Simulation summary

SrH2S2 (space group P-3m1) was studied in r2SCAN+rVV10+SOC, where its calculated minimum direct band gap equals 4.145 eV.
triclinic C₁₀H₁₀Cl₂HgN₆O₂ (space group P1̄) (external pressure of 4.5 GPa) was studied in DD-RSH-CAM, where its calculated minimum direct band gap equals 4.638 eV.
Within HSE06, Sc2S3 (space group Fddd) (+2.4% biaxial strain in the (001) plane, other dimensions held) is found to have a calculated minimum direct band gap of 2.132 eV, an orientationally averaged effective hole mass (harmonic average) of 0.451 m0, a ΔE vs. the undeformed cell of 10.41 meV per atom and an average of the two in-plane principal stresses (tension taken as positive) of 3.090 GPa. In experiments on unstrained Sc2S3 (Fddd), the band gap is 2.78 eV.
Within HSE06, trigonal MgHg₅Te₆ (space group P3m1) is found to have a calculated minimum direct band gap of 0.247 eV.
tetragonal MgZn₂Te₃ (space group P4̄m2) was studied in evGW0@PBEsol, where its calculated minimum direct band gap equals 2.640 eV.
monoclinic ordered ZnS₀.₅Se₀.₂₅Te₀.₂₅ (space group Pm) (-1.6% (001) biaxial strain) was studied in LDA, where its calculated minimum direct band gap equals 0.631 eV.
Within PBEsol, tetragonal PbSrTi₂O₆ (space group P4/mmm) (external pressure of 6 GPa) is found to have a calculated minimum direct band gap of 2.112 eV.
chalcopyrite copper aluminum diselenide (uniaxially strained by +0.5% along [001]) was studied in HSE06, where its calculated minimum direct band gap equals 2.300 eV, its orientationally averaged effective hole mass (harmonic average) equals 0.479 m0, its ΔE vs. the undeformed cell equals 0.072 meV per atom and its axial stress under uniaxial loading (tensile positive) equals 0.222 GPa. In the lab, unstrained CuAlSe2 (I-42d) shows a band gap of 2.67 eV (direct).